Simulation summary

- Li4PbCu3F12 (space group Im-3): r2SCAN+U valence band edge splitting ΔEv between spin channels 0.18 eV, fully spin-polarised energy range at the bottom of the conduction band 3.05 eV
- Rb3CeP2Se8 (space group P21/c): r2SCAN+rVV10 electron DOS effective mass 4.3 mₑ, CB effective density of states at 300 K 2.2e+20 per cm³, CB1–CB2 separation within the CBM spin channel 0.04 eV, density of states effective mass of holes 15 mₑ, effective density of states in the valence band at 300 K 1.4e+21 per cm³, ΔE to next VB (same spin) 0.01 eV
- Mg4ZnS5 (space group R3m): PBEsol reciprocal of the direction-averaged inverse hole effective mass 0.625 mₑ, GH 20.10 GPa, Young's modulus (Voigt–Reuss–Hill average) 54.32 GPa, elastic stiffness coefficient c11 94.60 GPa, elastic stiffness coefficient c12 46.28 GPa
- C12H11Br2CuN3 (space group P21): r2SCAN+rVV10 bulk modulus 12 GPa
- Ga6Pd4Ca (space group P-6m2), Ni atom occupying a Pd lattice site (Ni(Pd)) (9-fold site), 1 in every 12 substituted: PBEsol energy of substitution 0.33 eV
- Ni3MnP4O16 (space group Pm): r2SCAN+U net spin moment 0.29 μ_B/atom
- CoNiGe4 (space group R-3m): r2SCAN G 46.4 GPa, elastic modulus (E) 124 GPa, ν 0.34, ρ_calc 7.60 g/cm^3, bulk modulus 130 GPa, universal anisotropy 0.07
- Ho3TbS6 (space group P21/m), Zr atom occupying a Ho lattice site (Zr(Ho)), Wyck. 2e, frac. coords 0.16 0.25 0.58, defect's lowest-energy growth limit: r2SCAN with HSE06 band edges defect formation energy at the valence band maximum (q = +1) -1.52 eV, defect formation energy at the valence band maximum (q = 0) 0.34 eV
- CrScC2 (space group P4/nmm): r2SCAN min. optical phonon freq. at Γ (imag. as negative) 114.5 cm⁻¹
- Te4O9 (space group R-3), p-type transport: HSE06 + SOC S (900 K, doping 1e+18 cm⁻³) 796 uV/K, S (900 K, doping 1e+19 cm⁻³) 598 uV/K, S (900 K, doping 1e+20 cm⁻³) 400 uV/K, S (900 K, doping 1e+21 cm⁻³) 202 uV/K
- NH4FeBr3 (space group P1): r2SCAN+U+rVV10 formation energy relative to the convex hull 5 meV per atom, ρ_calc 3.52 g/cm^3
- DyScSe3 (space group Pnma): r2SCAN+rVV10 volume per atom 23.9 Å3/atom